Q: What does r²SCAN give for YNi₂P₂ in P4/nmm?
A: The interband contribution to ε_2 at 0.5 eV is 40, the interband contribution to ε_2 at 0.75 eV is 44, the interband contribution to ε_2 at 1 eV is 41, the interband contribution to ε_2 at 1.25 eV is 22, the interband contribution to ε_2 at 1.5 eV is 16 and the interband contribution to ε_2 at 2 eV is 17.

Q: What does r²SCAN give for SrPdGeSi₂ in I4mm?
A: The interband contribution to ε_2 at 0.5 eV is 69, the interband contribution to ε_2 at 0.75 eV is 49, the interband contribution to ε_2 at 1 eV is 40, the interband contribution to ε_2 at 1.25 eV is 20, the interband contribution to ε_2 at 1.5 eV is 12 and the interband contribution to ε_2 at 2 eV is 12.

Task: estimate the r²SCAN result for rocksalt yttrium monoselenide.
Answer: interband contribution to ε_2 at 0.5 eV 3.6, interband contribution to ε_2 at 0.75 eV 2.0, interband contribution to ε_2 at 1 eV 1.8, interband contribution to ε_2 at 1.25 eV 1.7, interband contribution to ε_2 at 1.5 eV 1.7 and interband contribution to ε_2 at 2 eV 1.4

Task: estimate the r²SCAN result for Y₂Pd₆As₃ in P-62m.
Answer: interband contribution to ε_2 at 3 eV 10 and interband contribution to ε_2 at 5 eV 5.7

Q: What does r²SCAN give for Ca₂Cu₇Al in P-4m2?
A: The interband contribution to ε_2 at 3 eV is 5.7 and the interband contribution to ε_2 at 5 eV is 4.1.

Task: estimate the r²SCAN result for Hf₄InAlN₂ in P-6m2.
Answer: interband contribution to ε_2 at 3 eV 16 and interband contribution to ε_2 at 5 eV 7.1

Q: What does r²SCAN give for Nb₆PtSb in Pm-3?
A: The interband contribution to ε_2 at 0.5 eV is 93, the interband contribution to ε_2 at 0.75 eV is 57, the interband contribution to ε_2 at 1 eV is 48, the interband contribution to ε_2 at 1.25 eV is 56, the interband contribution to ε_2 at 1.5 eV is 53 and the interband contribution to ε_2 at 2 eV is 34.

Q: What does r²SCAN give for Sc₃Pt₃Al₂ in P6₃/mcm?
A: The interband contribution to ε_2 at 3 eV is 12 and the interband contribution to ε_2 at 5 eV is 12.

Task: estimate the r²SCAN result for Y₃Au₂Si₄ in C2/m.
Answer: interband contribution to ε_2 at 3 eV 12 and interband contribution to ε_2 at 5 eV 9.5

Q: What does r²SCAN give for TiPd5Sn in P4/mmm?
A: The interband contribution to ε_2 at 3 eV is 19 and the interband contribution to ε_2 at 5 eV is 6.6.

Task: estimate the r²SCAN result for ordered Hf₀.₅Zr₀.₅Au₂ in P4/mmm.
Answer: interband contribution to ε_2 at 3 eV 14 and interband contribution to ε_2 at 5 eV 12

Task: estimate the r²SCAN result for Ti₃Cu₄In in P4/mmm.
Answer: interband contribution to ε_2 at 0.5 eV 46, interband contribution to ε_2 at 0.75 eV 39, interband contribution to ε_2 at 1 eV 33, interband contribution to ε_2 at 1.25 eV 25, interband contribution to ε_2 at 1.5 eV 20 and interband contribution to ε_2 at 2 eV 15

Q: What does r2SCAN+rVV10 give for PdIn₆Bi₂ in P-62m?
A: The interband contribution to ε_2 at 3 eV is 10 and the interband contribution to ε_2 at 5 eV is 3.4.

Q: What does r²SCAN give for Ba₂BiRhO₆ in Fm-3m?
A: The interband contribution to ε_2 at 3 eV is 8.4 and the interband contribution to ε_2 at 5 eV is 2.4.

Q: What does r²SCAN give for TaMnFe in Imma?
A: The interband contribution to ε_2 at 0.5 eV is 33, the interband contribution to ε_2 at 0.75 eV is 27, the interband contribution to ε_2 at 1 eV is 41, the interband contribution to ε_2 at 1.25 eV is 46, the interband contribution to ε_2 at 1.5 eV is 42 and the interband contribution to ε_2 at 2 eV is 33.

Q: What does r²SCAN give for Y₂MgPd₂ in Immm?
A: The interband contribution to ε_2 at 0.5 eV is 54, the interband contribution to ε_2 at 0.75 eV is 51, the interband contribution to ε_2 at 1 eV is 37, the interband contribution to ε_2 at 1.25 eV is 25, the interband contribution to ε_2 at 1.5 eV is 18 and the interband contribution to ε_2 at 2 eV is 11.

Q: What does r²SCAN give for YScIrZn in F-43m?
A: The interband contribution to ε_2 at 0.5 eV is 45, the interband contribution to ε_2 at 0.75 eV is 43, the interband contribution to ε_2 at 1 eV is 30, the interband contribution to ε_2 at 1.25 eV is 18, the interband contribution to ε_2 at 1.5 eV is 8.9 and the interband contribution to ε_2 at 2 eV is 8.2.

Task: estimate the r²SCAN result for SrScIrO₆ in P312.
Answer: interband contribution to ε_2 at 0.5 eV 11, interband contribution to ε_2 at 0.75 eV 0.57, interband contribution to ε_2 at 1 eV 0.00, interband contribution to ε_2 at 1.25 eV 0.27, interband contribution to ε_2 at 1.5 eV 2.6 and interband contribution to ε_2 at 2 eV 6.6

Q: What does r²SCAN give for Nb₆PtSn in Pm-3?
A: The interband contribution to ε_2 at 0.5 eV is 100, the interband contribution to ε_2 at 0.75 eV is 49, the interband contribution to ε_2 at 1 eV is 57, the interband contribution to ε_2 at 1.25 eV is 58, the interband contribution to ε_2 at 1.5 eV is 48 and the interband contribution to ε_2 at 2 eV is 34.

Task: estimate the r²SCAN result for Fe2CrGe in F-43m.
Answer: interband contribution to ε_2 at 0.5 eV 23, interband contribution to ε_2 at 0.75 eV 23, interband contribution to ε_2 at 1 eV 26, interband contribution to ε_2 at 1.25 eV 32, interband contribution to ε_2 at 1.5 eV 34 and interband contribution to ε_2 at 2 eV 22

Q: What does r²SCAN give for YbIr₃B₂ in P6/mmm?
A: The interband contribution to ε_2 at 0.5 eV is 50, the interband contribution to ε_2 at 0.75 eV is 25, the interband contribution to ε_2 at 1 eV is 17, the interband contribution to ε_2 at 1.25 eV is 18, the interband contribution to ε_2 at 1.5 eV is 14 and the interband contribution to ε_2 at 2 eV is 15.

Q: What does r²SCAN give for Sr2Pt2GaSn3 in Cm?
A: The interband contribution to ε_2 at 3 eV is 13 and the interband contribution to ε_2 at 5 eV is 5.9.

Q: What does r²SCAN give for SrLaGe3 in Cmcm?
A: The interband contribution to ε_2 at 3 eV is 15 and the interband contribution to ε_2 at 5 eV is 7.1.

Task: estimate the r²SCAN result for Ti₄RhIn₃ in P4/mmm.
Answer: interband contribution to ε_2 at 0.5 eV 35, interband contribution to ε_2 at 0.75 eV 38, interband contribution to ε_2 at 1 eV 40, interband contribution to ε_2 at 1.25 eV 33, interband contribution to ε_2 at 1.5 eV 26 and interband contribution to ε_2 at 2 eV 19

Q: What does r²SCAN give for Ca2Pt3GaGe4 in P-4m2?
A: The interband contribution to ε_2 at 0.5 eV is 73, the interband contribution to ε_2 at 0.75 eV is 41, the interband contribution to ε_2 at 1 eV is 24, the interband contribution to ε_2 at 1.25 eV is 15, the interband contribution to ε_2 at 1.5 eV is 19 and the interband contribution to ε_2 at 2 eV is 13.

Task: estimate the r²SCAN result for Sc₂Pd₉In in P4/mmm.
Answer: interband contribution to ε_2 at 0.5 eV 69, interband contribution to ε_2 at 0.75 eV 38, interband contribution to ε_2 at 1 eV 19, interband contribution to ε_2 at 1.25 eV 16, interband contribution to ε_2 at 1.5 eV 18 and interband contribution to ε_2 at 2 eV 27

Task: estimate the r²SCAN result for Ni4Rh4Ga in I4/mmm.
Answer: interband contribution to ε_2 at 3 eV 14 and interband contribution to ε_2 at 5 eV 5.6

Q: What does r²SCAN give for TaNi3Zn2 in P4/mmm?
A: The interband contribution to ε_2 at 0.5 eV is 71, the interband contribution to ε_2 at 0.75 eV is 52, the interband contribution to ε_2 at 1 eV is 34, the interband contribution to ε_2 at 1.25 eV is 27, the interband contribution to ε_2 at 1.5 eV is 24 and the interband contribution to ε_2 at 2 eV is 17.

Q: What does r²SCAN give for Cu₁₂ZnGe₃ in P4/mmm?
A: The interband contribution to ε_2 at 0.5 eV is 89, the interband contribution to ε_2 at 0.75 eV is 56, the interband contribution to ε_2 at 1 eV is 45, the interband contribution to ε_2 at 1.25 eV is 23, the interband contribution to ε_2 at 1.5 eV is 12 and the interband contribution to ε_2 at 2 eV is 5.7.

Task: estimate the r²SCAN result for TiRu₄Si₃ in Pmmm.
Answer: interband contribution to ε_2 at 3 eV 24 and interband contribution to ε_2 at 5 eV 12

Q: What does r²SCAN give for LaMgPt4Al2 in R-3m?
A: The interband contribution to ε_2 at 3 eV is 7.8 and the interband contribution to ε_2 at 5 eV is 6.0.

Q: What does r²SCAN give for inverse perovskite Er₃InN?
A: The interband contribution to ε_2 at 0.5 eV is 0.00, the interband contribution to ε_2 at 0.75 eV is 0.00, the interband contribution to ε_2 at 1 eV is 0.00, the interband contribution to ε_2 at 1.25 eV is 4.1, the interband contribution to ε_2 at 1.5 eV is 14 and the interband contribution to ε_2 at 2 eV is 26.